Mg2CdZn2Te5 (I-4m2), at 300 K
functional: r2SCAN+rVV10
wavenumber below which vibrational modes carry 50% of the heat current: 31 cm-1
wavenumber below which vibrational modes carry 90% of the heat current: 74 cm-1

LaYS3 (P21/m), at 300 K
functional: r2SCAN
wavenumber below which vibrational modes carry 50% of the heat current: 47 cm-1
wavenumber below which vibrational modes carry 90% of the heat current: 131 cm-1

CsFe2Se3 (Cmcm), at 300 K
functional: r2SCAN+rVV10
wavenumber below which vibrational modes carry 50% of the heat current: 41 cm-1
wavenumber below which vibrational modes carry 90% of the heat current: 168 cm-1

Sr₂AuF₆ (Cmce, No. 64), calculated at 300 K
functional: r2SCAN
wavenumber below which vibrational modes carry 50% of the heat current: 39 cm-1
wavenumber below which vibrational modes carry 90% of the heat current: 140 cm-1

ordered Sn₀.₂₅Ge₀.₇₅ (P4̄m2, No. 115), calculated at 600 K
functional: r2SCAN
wavenumber below which vibrational modes carry 50% of the heat current: 46 cm-1
wavenumber below which vibrational modes carry 90% of the heat current: 110 cm-1

ordered AgIn₀.₅Al₀.₅Se₂ (I4̄, No. 82), calculated at 300 K
functional: r2SCAN+rVV10
wavenumber below which vibrational modes carry 50% of the heat current: 32 cm-1
wavenumber below which vibrational modes carry 90% of the heat current: 89 cm-1

Sr3Ta2O8 (C2/c), at 600 K
functional: r2SCAN
wavenumber below which vibrational modes carry 50% of the heat current: 43 cm-1
wavenumber below which vibrational modes carry 90% of the heat current: 143 cm-1

Lu₃RuO₇ (Amm2, No. 38), calculated at 300 K
functional: r2SCAN
wavenumber below which vibrational modes carry 50% of the heat current: 48 cm-1
wavenumber below which vibrational modes carry 90% of the heat current: 202 cm-1